r2SCAN+U run on NaHoNiWO6 [P2_1, No. 4] finished: Néel temperature excluding 4f moments = 11 K, mean-field transition temperature TMF without 4f moments = 16 K, Curie–Weiss temperature excluding 4f moments = -20 K, width of the magnon spectrum = 5.1 meV, highest magnon speed = 3.5 km s⁻¹, min. magnon speed = 2.2 km s⁻¹